We ran r2SCAN+rVV10 with HSE06 band edges on an oxygen vacancy in O19Ta6Te2 (space group P63/m, hexagonal) (most favourable growth environment for this defect, position 12i, (x, y, z) = (0.06, 0.63, 0.56)) and found that its charge-state +2 formation energy (EF at the VB maximum) is -3.05 eV, its charge-state +1 formation energy (EF at the VB maximum) is -0.43 eV and its charge-state 0 formation energy (EF at the VB maximum) is 1.92 eV.
When antisite selenium on the tellurium sublattice in Ag2CdSe3SiTe (space group Cm, monoclinic) (in the growth limit that most favours this defect) is calculated with r2SCAN+rVV10 with HSE06 band edges (remark: Its formation energy is below zero at every Fermi level, so either the crystal takes up this defect in bulk, or a competing phase that would limit it isn't listed), the charge-state 0 formation energy (EF at the VB maximum) is -0.19 eV.
When a bromine vacancy in Br9Rb3Sb2 (space group P21/c, monoclinic) (4e site (0.18, 0.7, 0.61), in equilibrium with the decomposition products of the host) is calculated with r2SCAN+rVV10 with HSE06 band edges, the charge-state +1 formation energy (EF at the VB maximum) is -0.21 eV, the charge-state 0 formation energy (EF at the VB maximum) is 1.16 eV and the charge-state -1 formation energy (EF at the VB maximum) is 3.20 eV.
We ran r2SCAN+rVV10 with HSE06 band edges on F on Se's site in AgMg2AlSe4 (space group I-42m) (in the growth that favours it most) and found that its charge-state +1 formation energy (EF at the VB maximum) is 0.51 eV, its charge-state 0 formation energy (EF at the VB maximum) is 2.82 eV and its charge-state -1 formation energy (EF at the VB maximum) is 4.47 eV.